- trigonal La₂Pd₄InSn (P3̄m1): DFT (r2SCAN) absorption cross section per unit volume of a small sphere in water from 400 to 700 nm 24 μm²/μm³, absorption cross section per unit volume of a small sphere in water from 700 to 1350 nm 6.5 μm²/μm³